Simulation summary

## K2LiVO4 in Pbca
DFT (r2SCAN) results
magnetic moment: 0.00 μB/atom

## AlCr5S8 in F-43m
DFT (r2SCAN) results
magnetic moment: 1.21 μB/atom

## manganese metasilicate in C2/c
r²SCAN+U results
magnetic moment: 0.00 μB/atom

## Fe₅Pt₆Pd in Cmmm, AFM, alternating (100) planes
DFT-PBEsol results
magnetic moment: 0.00 μB/atom

## MnFe₃Al₄ in I4/mmm
DFT (r2SCAN) results
magnetic moment: 0.71 μB/atom

## Cu₃Fe₄V₆O₂₄ in P1
r²SCAN+U results
magnetic moment: 0.03 μB/atom

## Ti3SnO8 in P2/m
DFT (r2SCAN) results
magnetic moment: 0.00 μB/atom

## Y₃Al₃Cr₂O₁₂ in Ia-3d
r²SCAN+U results
remark: the magnetic order is undecided
magnetic moment: 0.30 μB/atom